First-principles data

orthorhombic copper zinc silicon selenide, at a pressure of 2 GPa by DFT-r2SCAN -> largest Zn–ligand distance in the first coordination shell 2.472 angstrom, volumetric change -2.624 %